Computed values

Q: What does r²SCAN give for B2N2Se (space group #4)?
A: The unit cell volume is 419.7 Å³, the number of atoms in the cell is 30 and the volume per atom is 13.99 Å³.

Task: estimate the r²SCAN result for La6As2SbBi3 (space group #12).
Answer: unit cell volume 820.1 Å³, number of formula units Z 2 and volume per atom 34.17 Å³

Q: What does PET-OMat-S (machine-learned potential) give for AgAu8In3 (space group R3m)?
A: The unit cell volume (hexagonal axes, Z = 3) is 740.3 Å³.

Q: What does PET-OMat-S (machine-learned potential) give for V6NiP (space group #200)?
A: The unit cell volume is 100.2 Å³, the number of formula units Z is 1 and the volume per atom is 12.52 Å³.

Task: estimate the GGA-PBEsol result for Ti8Mn2Co5Rh (space group I4/mmm).
Answer: unit cell volume 411.1 Å³ and number of formula units Z 2

Q: What does GGA-PBEsol give for HfGeSi4O12 (space group #5)?
A: The unit cell volume is 509.4 Å³ and the number of formula units Z is 2.

Q: What does r²SCAN give for Li2BeSi (space group F-43m)?
A: The unit cell volume (Z = 4) is 188.3 Å³ and the volume per atom is 11.77 Å³.

Q: What does PBE+D3 give for ordered Cs0.5K0.5F (space group #123)?
A: The unit cell volume is 96.67 Å³ and the number of atoms in the cell is 4.

Q: What does optPBE-vdW give for AuBiO2 (space group #194)?
A: The unit cell volume (Z = 2) is 152.7 Å³.

Q: What does GGA-PBE give for tantalum phosphide (space group #109)?
A: The unit cell volume is 127.3 Å³ and the number of formula units Z is 4.

Task: estimate the HSEsol result for Sb2SeS2 (space group #62).
Answer: unit cell volume (20 atoms) 501.4 Å³ and volume per atom 25.07 Å³

Task: estimate the r²SCAN+D3(BJ) result for ZrS2 (space group C2/m).
Answer: unit cell volume (12 atoms) 276.0 Å³